Task: estimate the SCAN+rVV10 result for tetragonal Co₂Pt₄AuCu [P4mm, No. 99] (remark: doubtful: it includes the strain energy of another functional's geometry).
Answer: E_f -0.15 eV per atom

Task: estimate the WC result for KAg3HgC6N6 [P312] (remark: doubtful: it includes the strain energy of another functional's geometry).
Answer: E_f 0.41 eV per atom